Simulation summary

DFT-r2SCAN gives Zr6NiSn2 (P-62m) an elastic constant (C11) of 197 GPa, an elastic constant (C12) of 67.8 GPa, an elastic constant (C13) of 94.5 GPa, an elastic constant (C33) of 145 GPa and an elastic constant (C44) of 74.5 GPa. DFT-r2SCAN predicts that ZrAu2Zn6 (C2/m) has an elastic constant (C44) of 25.5 GPa, an elastic constant (C55) of 46.8 GPa, an elastic constant (C66) of 43.8 GPa, an elastic constant (C15) of 30.6 GPa and an elastic constant (C35) of -19.3 GPa. DFT-r2SCAN gives BaCa6 (C2/m) an elastic constant (C11) of 21.0 GPa, an elastic constant (C12) of 12.5 GPa, an elastic constant (C13) of 12.1 GPa, an elastic constant (C22) of 31.8 GPa, an elastic constant (C23) of 0.6 GPa and an elastic constant (C33) of 31.4 GPa. DFT-r2SCAN gives CuZnGaSe3 (Cm) an elastic constant (C46) of -8.9 GPa. DFT-r2SCAN gives Na3(HSO4)(SO4) (P21/c) an elastic constant (C11) of 87.3 GPa, an elastic constant (C12) of 30.5 GPa, an elastic constant (C13) of 25.0 GPa, an elastic constant (C22) of 69.5 GPa, an elastic constant (C23) of 22.8 GPa and an elastic constant (C33) of 52.1 GPa. DFT-r2SCAN predicts that CaPt2In3 (Pn-3m) has an elastic constant (C11) of 125 GPa, an elastic constant (C12) of 63.5 GPa and an elastic constant (C44) of 12.7 GPa. DFT-r2SCAN gives NbIr4Al5 (P4/mmm) an elastic constant (C11) of 407 GPa, an elastic constant (C12) of 127 GPa, an elastic constant (C13) of 152 GPa, an elastic constant (C33) of 320 GPa, an elastic constant (C44) of 143 GPa and an elastic constant (C66) of 113 GPa. DFT-r2SCAN gives Y4PtAsSe2 (P2/m) an elastic constant (C11) of 115 GPa, an elastic constant (C12) of 44.9 GPa, an elastic constant (C13) of 60.9 GPa, an elastic constant (C22) of 135 GPa, an elastic constant (C23) of 54.4 GPa and an elastic constant (C33) of 112 GPa.